{"compound": "CaSnTe2", "space_group": "P4/nmm", "method": "the study of doping limits (r2SCAN+rVV10, against HSE06's band edges)", "EC − EF at the n-type doping limit [eV]": 0.53, "p-type dopability limit above the valence band edge [eV]": -0.54}
{"compound": "orthorhombic distrontium germanide", "space_group": "Pnma", "method": "the study of doping limits (r2SCAN, against HSE06's band edges)", "EC − EF at the n-type doping limit [eV]": -0.60, "p-type dopability limit above the valence band edge [eV]": -0.30}